Simulation summary

Immm Ti3B4(001) on I-42d ZnSnAs2(101) was studied in r²SCAN+rVV10 (remark: this method failed a lab check: work of separation), where its work of separation equals 2.22 J/m². Fm-3m CaSe(100) on Immm CsS(011) was studied in r²SCAN+rVV10, where its work of separation equals 0.23 J/m², its shortest distance across equals 3.39 Å and its interface dipole equals 0.96 eV. Pm-3m SrHg(111) on P63/mmc Zr(0001) was studied in r²SCAN+rVV10, where its work of separation equals 1.99 J/m², its shortest distance across equals 2.99 Å and its contact potential equals -1.35 eV. cubic GeTe(100) grown on AlSb(110) was studied in r²SCAN+rVV10, where its work of separation equals 0.65 J/m², its shortest distance across equals 2.69 Å and its interface dipole equals -0.35 eV. MoP(101̄1) grown on hexagonal Co(0001) was studied in r²SCAN+rVV10, where its work of separation equals 4.16 J/m², its shortest distance across equals 2.34 Å and its contact potential equals -0.778 eV. Co₂MnGe(110) grown on ScRh₃(110) was studied in r²SCAN+rVV10, where its work of separation equals 4.08 J/m², its shortest distance across equals 2.47 Å and its contact potential equals 0.24 eV. Within r²SCAN+rVV10, Ti-terminated PbTiO₃(100) covered by Os(0001) (remark: this method failed a lab check: a work of adhesion's change between two substrates) is found to have a work of separation of 1.92 J/m², a work of adhesion (at most twice the metal's surface energy) of 1.92 J/m² and a contact angle of 118 degrees. Within r²SCAN+rVV10, TmAu(100) grown on In₄Sn₃O₁₂(001) (remark: this method failed a lab check: work of separation) is found to have a work of separation of 4.52 J/m². Nb(110) on Sn-ended Zr2SnC(0001) (211 MAX structure) was studied in r²SCAN+rVV10, where its work of separation equals 3.32 J/m², its work of adhesion (at most twice the metal's surface energy) equals 3.32 J/m², its contact angle equals 70 degrees and its spacing equals 2.38 Å. Within r²SCAN+rVV10, HfSi₂(021) grown on SrMg(110) is found to have a work of separation of 1.86 J/m², a shortest distance across of 2.61 Å and a contact potential of 1.97 eV. Within r²SCAN+rVV10, ThSe₂(001) grown on GaAs(111)A, lattice match 2 is found to have a work of separation of 0.703 J/m², a shortest distance across of 2.48 Å and an interface dipole of 0.191 eV. F-43m AlSb(110) on I-42m Cu2ZnGeS4(110) was studied in r²SCAN+rVV10, where its work of separation equals 0.872 J/m², its shortest distance across equals 2.30 Å and its interface dipole equals -0.459 eV. ZnSe(110) grown on CuAlSe₂(110) was studied in r²SCAN+rVV10, where its work of separation equals 1.12 J/m², its shortest distance across equals 2.37 Å and its interface dipole equals -0.31 eV. CoSi(100) grown on VN(100) was studied in r²SCAN+rVV10, where its work of separation equals 1.78 J/m², its shortest distance across equals 1.88 Å and its contact potential equals 0.83 eV. Within r²SCAN+rVV10, ScNi₂(110) grown on Sr₂Nb₂O₇(010) (remark: this method failed a lab check: work of separation) is found to have a work of separation of 1.84 J/m². Within r²SCAN+rVV10, cubic GeTe(110) grown on Y₂O₃(110) is found to have a work of separation of 0.78 J/m², a shortest distance across of 1.85 Å and an interface dipole of 1.62 eV. CaWO₄(112) grown on CaF₂(111) was studied in r²SCAN+rVV10, where its work of separation equals 0.93 J/m², its shortest distance across equals 2.17 Å and its interface dipole equals -0.31 eV. Within r²SCAN+rVV10, trigonal La₂O₃(0001) grown on La₂SiO₅(100) is found to have a work of separation of 1.08 J/m², a shortest distance across of 2.34 Å and an interface dipole of 1.08 eV. P6/mmm YCu5(10-10) on Fm-3m HoS(100) was studied in r²SCAN+rVV10, where its work of separation equals 1.77 J/m², its shortest distance across equals 2.35 Å and its contact potential equals 1.93 eV. Within r²SCAN+rVV10, BaSnO₃(110) grown on SnO₂(100) is found to have a work of separation of 2.26 J/m², a shortest distance across of 2.03 Å and an interface dipole of -1.43 eV. Ge₂Sb₂Te₅(0001) grown on CaTiSiO₅(100) was studied in r²SCAN+rVV10, where its work of separation equals 0.352 J/m², its shortest distance across equals 3.07 Å and its interface dipole equals -0.0813 eV. Within r²SCAN+rVV10, Zn(0001) grown on ZrIr₃(111) is found to have a work of separation of 3.25 J/m², a shortest distance across of 2.47 Å and a contact potential of -0.477 eV. C49-type TiSi₂(111) covered by Rh(111) was studied in r²SCAN+rVV10 (remark: this method failed its lab check), where its work of separation equals 4.42 J/m² and its work of adhesion (at most twice the metal's surface energy) equals 4.42 J/m². Ti₂N(101) covered by Cu(001) was studied in r²SCAN+rVV10, where its work of separation equals 2.84 J/m², its work of adhesion (at most twice the metal's surface energy) equals 2.84 J/m², its contact angle equals 66.0 degrees and its spacing equals 2.07 Å.